Calculated properties

compound  symmetry  case  method  formation energy [eV]
LaYAl₂O₆  Imm2, #44  neutral vacancy on the Al sublattice, 40-atom host supercell, chemical potentials taken from the elemental phases  DFT (r2SCAN)  13.15